Calculated properties

Calculations on GeHfO4 (Cmmm) with MACE-MPA-0+D3(BJ) (machine-learned potential) yield a volume of the conventional unit cell of 132.3 Å³ and a number of atoms in the cell of 12.
Calculations on orthorhombic La₂Au₃Al₅ (Ibam) with DFT (r2SCAN) yield a volume of the conventional unit cell (Z = 4) of 830.0 Å³.
With HSEsol, we obtain for Hg3PbS3Te (Pmn21) a volume of the conventional unit cell of 433.2 Å³, a number of atoms in the cell of 16 and a volume per atom of 27.07 Å³.
With MACE-MPA-0 (machine-learned potential), we obtain for orthorhombic BaSr₃Bi₂O (Immm) a volume of the conventional unit cell of 476.4 Å³ and a number of atoms in the cell of 14.
Calculations on monoclinic C₆H₆CdCl₂N₄ (P2₁/c) with r2SCAN+rVV10 yield a volume of the conventional unit cell of 898.3 Å³, a number of atoms in the cell of 76 and a volume per atom of 11.82 Å³.
Calculations on orthorhombic AlN (Pmn2₁) with DFT (r2SCAN) yield a volume of the conventional unit cell (Z = 12) of 252.5 Å³.
Calculations on monoclinic PbTiO₃ (P2₁/m) with DFT (r2SCAN) yield a volume of the conventional unit cell of 153.2 Å³ and a number of formula units Z of 2.
With optB86b-vdW, we obtain for tetragonal NaAgC₂ (P4/mmm) a volume of the conventional unit cell of 72.96 Å³ and a number of formula units Z of 1.